We ran r2SCAN+rVV10 on Au1 Br1 Cl2 K1 (C2/m) and found that its Cl 3p orbital occupancy per atom is 5.5 and its occupied Cl 3p band center relative to the valence band maximum is -2.58 eV. When Al1 B3 Eu1 O7 (Cmme) is calculated with r²SCAN, the Js is 0.77 T. We ran HSE06 on Ag1 Cd1 Ga1 Te3 (Cm) and found that its calculated VBM–CBM gap is 0.71 eV. We ran r2SCAN+U on Cr1 Li4 O4 (Cmcm) and found that its Weiss temperature is 0.41 K. When a (211)-oriented filled skutterudite Co4SnSb12 surface (outermost layer Co2SnSb2, subsurface 2 Sb and, on the other side, outermost layer 2 Sb, subsurface Sb) is calculated with r²SCAN, the mean surface energy γ is 0.85 J/m^2 and the tensile surface stress averaged over both faces and all in-plane directions is 0.7 N/m. We ran HSE06+SOC on C3 Sr2 (Fdd2) and found that its ratio of electrical conductivity to relaxation time at 900 K without doping is 0.00034 ×10¹⁸ per Ω m s. When a (111)-oriented Be1 Ge2 Mg2 Ni1 surface (P-4m2) (spin polarisation off) is calculated with r²SCAN, the surface energy is 1.00 J/m^2. We ran r²SCAN on Mg2Au3 (I4/mmm) (remark: metallic, and in good metals electrons carry most of the heat) and found that its Pugh's ductility index (B/G) is 3.40, its compressional wave velocity is 3.42 km/s, its transverse elastic wave velocity vt is 1.57 km/s, its average acoustic velocity is 1.77 km/s, its Debye characteristic temperature is 203 K and its glass limit of κ_lat is 0.54 W m-1 K-1. We ran r²SCAN on Al1 Hf1 Ti4 (Cmmm) and found that its average volume per atom is 17.7 Å³/atom. We ran optB88-vdW on substitutional As on the Sb site (AsSb) (site 2 of 3) in Sb5 Se1 Y6 (C2/m) (substitution level 1/15) and found that its density of states within about 0.4 eV of the Fermi energy is 0.239 states/eV per atom. We ran r2SCAN+rVV10 on BaAuGeTe3 (P21/m) and found that its Ba 5p orbital occupancy per atom is 6.0, its band center ε_5p − EF of occupied Ba states is -13.43 eV, its Au 5d orbital occupancy per atom is 9.7, its band center ε_5d − EF of occupied Au states is -4.31 eV, its Ge 4s orbital occupancy per atom is 1.8 and its band center ε_4s − EF of occupied Ge states is -7.25 eV. When FeTi(PO4)2 (P21/m) is calculated with r2SCAN+U, the ΔE_hull is 26 meV/atom and the volumetric mass density is 3.41 g/cm³. When As2 S1 Se1 Zr2 (Imm2) is calculated with r²SCAN, the shear modulus of elasticity is 67.8 GPa, the Young modulus is 167 GPa, the transverse contraction ratio is 0.23, the volumetric mass density is 6.13 g/cm³, the bulk modulus is 101 GPa and the universal elastic anisotropy index is 0.39. We ran r2SCAN+U on As1 Ni1 O4 (I4_1md) (T = 300 K) and found that its third-order anharmonic force in classically sampled thermal configurations as a percent of the harmonic force is 12, its 4ph percentage of the scattering rate of heat-carrying modes is 6 and its percentage of lattice thermal conductivity from wave-like tunnelling is 3. We ran PBEsol on a (041)-oriented Co2 Ge3 Sc3 surface (Cmcm) (spin polarisation off) and found that its surface energy is 1.44 J/m^2. We ran r²SCAN on C6 Co1 Cs2 K1 N6 (P2_1/c) and found that its absolute value of the nuclear quadrupole coupling constant of potassium is 0.684 MHz, its frequency of the uppermost K NQR line is 0.391 MHz, its Vzz at the Co nucleus is -0.34 ×10²¹ V/m², its electric field gradient asymmetry η at the cobalt nucleus is 0.55, its absolute value of the nuclear quadrupole coupling constant of cobalt is 3.46 MHz and its frequency of the uppermost Co NQR line is 0.718 MHz. We ran r2SCAN+rVV10 on Cs1 K2 O1 (P-1) and found that its mean atoms-in-molecules (AIM) charge on Cs is 0.55 e, its mean atoms-in-molecules (AIM) charge on K is 0.64 e and its mean atoms-in-molecules (AIM) charge on O is -1.49 e. We ran r2SCAN+U on Cs2 F2 O5 U2 (C2/m) and found that its absolute local spin moment on U including SOC is 0.75 μB. We ran r²SCAN on LaScO2S (P4mm) and found that its ΔE_hull is 29 meV/atom, its cohesive energy (E_coh) is 6.72 eV atom⁻¹ and its volumetric mass density is 4.48 g/cm³. When C1 V2 (P-3m1) (-1.2% uniaxial strain parallel to [11-20]) is calculated with HISS, the density of states within about 0.2 eV of the Fermi energy is 0.202 states/eV per atom, the elastic strain energy is -2.260 meV/atom and the uniaxial stress σ (positive in tension) is -1.777 GPa. When Ag1 Cu8 (Immm) is calculated with r²SCAN, the mean interband ε″ (800–2500 nm) is 4.6. When Al2 B1 Fe6 (P-62m) is calculated with r²SCAN, the average volume per atom is 11.5 Å³/atom. When amorphous As0.29Te0.18Se0.53 is calculated with r2SCAN with HSE06's shift (remark: a learned potential made the glass), the index of refraction (n) for 1550 nm light is 3.231. We ran r2SCAN+rVV10 on C10H4N4S2 (P2_1/c) and found that its S 3p orbital occupancy per atom is 3.1 and its occupied S 3p band center relative to the valence band maximum is -4.01 eV.